Calculated properties

According to r2SCAN+rVV10, La$_{4}$RhIrTe$_{2}$ (No. 10) (remark: metallic, and in good metals electrons carry most of the heat) has a B/G of 2.35, a v$_{l}$ of 3.72 km s⁻¹, a shear-wave speed c$_{s}$ of 1.94 km s⁻¹, a mean sound velocity v$_{m}$ of 2.17 km s⁻¹, a θ$_{D}$ of 208 K and a theoretical minimum κ$_{L}$ of 0.44 W/mK.
At the r2SCAN+rVV10 level, an InP(110)/BaPbO$_{3}$(001) stack shows a separation work of 2.45 J m⁻² and a minimum distance across the interface d$_{min}$ of 1.58 Å.